Calculated properties

[PET-MAD-S 1.6 (machine-learned potential)] rhombohedral CdIn2GeO6 [R-3]: conventional cell volume (hexagonal axes, Z = 3) = 362.4 Å³
[r²SCAN] hexagonal Sc6MgSb2 [P-62m]: conventional cell volume = 212.9 Å³, number of formula units Z = 1
[r²SCAN] orthorhombic NdNiC2 [Amm2]: conventional cell volume (Z = 2) = 105.8 Å³
[SevenNet-l3i5+D3(BJ) (machine-learned potential)] orthorhombic Ge2SnSiO8 [Immm]: conventional cell volume = 235.7 Å³, number of formula units Z = 2
[r²SCAN] rhombohedral YHf2ZrN4 [R-3m]: conventional cell volume (hexagonal axes, 24 atoms) = 296.2 Å³, volume per atom = 12.34 Å³
[MACE-MPA-0+D3(BJ) (machine-learned potential)] Sr2SeS [P4/mmm]: conventional cell volume = 114.1 Å³, number of atoms in the cell = 4
[PBEsol] InGa2Al3P6 [Cm]: conventional cell volume = 506.2 Å³, number of atoms in the cell = 24
[r²SCAN] Ga8As7P [F-43m]: conventional cell volume (64 atoms) = 1435 Å³, volume per atom = 22.42 Å³
[HSE06] triclinic K3CoFe3O8 [P1]: conventional cell volume = 252.3 Å³, number of formula units Z = 1
[HSE06] monoclinic Sr3Ca3Ga4P8 [C2]: conventional cell volume = 852.5 Å³, number of formula units Z = 2
[r²SCAN] MgYCuP2 [P3m1]: conventional cell volume (Z = 1) = 94.58 Å³
[PBEsol] Ca3MgO4 [Pm-3m]: conventional cell volume (8 atoms) = 101.6 Å³